DFT results

[rev-vdW-DF2] GeH4 (Pmma): reflectivity R(λ = 589 nm) = 10.28 %, k at 589 nm = 0.701, real part of the complex refractive index at 193 nm = 1.395, k at 193 nm = 1.237
[DFT (PBEsol)] tetragonal Zr5Mn3 (P4/mmm, no. 123): reflectivity R(λ = 589 nm) = 60.05 %, real part of the complex refractive index at 589 nm = 4.052, k at 589 nm = 3.880, real part of the complex refractive index at 193 nm = 0.812, k at 193 nm = 2.654
[OFR2] Cu2PbAs2 (I-42d): reflectivity R(λ = 589 nm) = 44.78 %, real part of the complex refractive index at 589 nm = 2.529, k at 589 nm = 2.422, real part of the complex refractive index at 193 nm = 1.143, k at 193 nm = 2.082